r²SCAN run on La₆RhO₁₂ in R-3 finished: unit cell volume (hexagonal axes, Z = 3) = 910.3 Å³, volume per atom = 15.97 Å³
PBEsol run on Mn₁₀Ga₃Ge₃ in P-62m finished: unit cell volume (Z = 1) = 209.1 Å³
PBE run on BaSc₂O₄ in Cmcm finished: cell volume (28 atoms) = 384.2 Å³
MACE-MPA-0 (machine-learned potential) run on Pt5Au4 in I4/mmm finished: volume of the unit cell (18 atoms) = 299.4 Å³